Formula & Space group & System & Functional & Remark & Result \\
\hline
orthorhombic HgNa$_2$Te$_2$ & Ibam, No. 72 & - & r²SCAN+rVV10 & - & energy above hull 16 meV/atom; cohesive energy 2.31 eV/atom; density 5.47 g/cm³; formation energy with spin-orbit coupling -0.717 eV/atom \\
monoclinic BaS$_6$Sr$_5$ & C2/m, No. 12 & - & r²SCAN+rVV10 & - & field gradient Vzz (Ba) 0.48 ×10²¹ V/m²; field gradient's asymmetry (Ba) 0.63; quadrupole coupling size (Ba) 2.74 MHz; highest NQR line (Ba) 1.46 MHz \\
tetragonal BaF$_5$La & P4/mmm, No. 123 & - & r2SCAN & - & bulk modulus 85 GPa \\
HP2-S$_2$Si & P2$_1$/c, No. 14 & As$_\text{Si}$ defect, 4e site, x = 0.2, y = 0.13, z = 0.66, in the growth limit that most favours the defect & r²SCAN with HSE06 band edges & - & formation energy with Fermi level at valence band top (charge +1) -0.60 eV; formation energy with Fermi level at valence band top (charge 0) 1.08 eV; formation energy with Fermi level at valence band top (charge -1) 3.22 eV \\
monoclinic MnNi$_2$Te$_6$ & C2/m, No. 12 & - & r²SCAN+rVV10 & - & net magnetic moment 0.00 μB per atom \\
orthorhombic Ge$_2$N$_2$O & Cmc2$_1$, No. 36 & - & r2SCAN & - & distance to the next valence band 0.09 eV \\
trigonal N$_{19}$Ti$_{13}$W$_4$ & P-3m1, No. 164 & - & r2SCAN & - & density 7.45 g/cm³; cohesive energy 6.54 eV/atom; states at Fermi level 0.35 per eV per atom \\
orthorhombic GeIrY & Pnma, No. 62 & - & r²SCAN, with independent particles & - & film's extinction coefficient k at 193 nm 1.99; film's refractive index n at 193 nm 2.04; thickness for an optical density of 3 at 193 nm 53 nm \\
cubic CaPd$_4$Si$_{12}$ & Im-3, No. 204 & - & r2SCAN & - & interband ε2 (0.5 eV) 140; interband ε2 (0.75 eV) 68; interband ε2 (1 eV) 46; interband ε2 (1.25 eV) 34; interband ε2 (1.5 eV) 20; interband ε2 (2 eV) 21 \\
orthorhombic FeMoP & Pnma, No. 62 & - & r2SCAN & - & log moment slope with log volume 2.99; hydrostatic bulk modulus 283 GPa \\
orthorhombic Ir$_4$Mn$_3$Ni & Pmmm, No. 47 & - & r2SCAN & - & resistivity times mean free path along worst axis 15.2 ×10⁻¹⁶ Ω m²; spin polarisation of current -5 % \\
GaN covered by a-P$_{0.7}$Y$_{0.3}$O$_{1.6}$N$_{0.4}$ & - & - & r²SCAN with hybrid band edges & a learned potential made the glass; this method failed a lab check: barrier for electrons & electron barrier 3.534 eV \\
orthorhombic HfRuTi & Imma, No. 74 & - & r2SCAN & - & formation energy -0.51 eV per atom \\
monoclinic Ba$_2$ClF$_7$Zn$_2$ & P2$_1$/m, No. 11 & - & r²SCAN + spin-orbit coupling & - & valence spin splitting 0.00 meV; valence spin splitting coefficient α 0.00 eV Å; conduction spin splitting 0.00 meV; conduction spin splitting coefficient α 0.00 eV Å \\
trigonal Ba$_2$CoO$_2$S$_2$Zn & P3m1, No. 156 & (0001)-plane biaxial strain: +3.6% & PBEsol & - & volume 21.0 Å³ per atom \\
orthorhombic Al$_2$BiLaO$_6$ & Imm2, No. 44 & - & r2SCAN & - & calculated least direct gap with spin-orbit coupling 3.56 eV \\
Sc3SiSe2 & C2/c & - & r2SCAN & - & resistivity at 300 K 20.0 μΩ cm \\
USc6C6 & R-3 & - & HSE06 & - & calculated least direct gap 1.36 eV \\
HfO$_4$Zr & Pc, No. 7 & Y$_\text{Hf}$-Y$_\text{Hf}$ complex, ordered alloy & HSE06 & the host may rearrange around Y_Hf–Y_Hf(+1) & transition level above valence band (+1/0) 0.50 eV; transition level below conduction band (+1/0) 5.08 eV \\
rhombohedral GeSi$_7$Sn$_2$ & R3m, No. 160 & - & HSE06 & - & mean electron effective mass 0.28 electron masses \\
hexagonal CoSnTh & P-62m, No. 189 & - & r²SCAN+rVV10 & - & shear modulus 55 GPa; Young's modulus 143 GPa \\
trigonal C$_2$Cr$_6$N & P-31m, No. 162 & (10-10)-oriented surface, terminated by a half layer of Cr$_2$N, with Cr$_2$C beneath & r2SCAN & - & tensile surface stress averaged over directions 0.7 N/m \\
monoclinic Br$_2$Cu$_2$O$_6$Sr$_2$Te & P2$_1$/c, No. 14 & - & r2SCAN & - & electron mass (along b) 2.8 m_e; electron mass (along c) 27 m_e \\
rhombohedral Cr$_2$O$_6$ScY & R3, No. 146 & - & r²SCAN+U and HSE06 & signs depend on the cell's orientation & piezoelectric strain coefficient (d11) -1.9 pC/N; piezoelectric strain coefficient (d14) 0.3 pC/N; piezoelectric strain coefficient (d15) -1.5 pC/N; piezoelectric strain coefficient (d22) 1.9 pC/N; piezoelectric strain coefficient (d31) 2.6 pC/N; piezoelectric strain coefficient (d33) -13.2 pC/N \\